LDA gives TiNbN2 (space group P-6m2) a ΔE_f of -1.7 eV/atom. r2SCAN predicts that TiRu3Sn2 (space group P-3m1) has a ΔE_f of -0.4 eV/atom.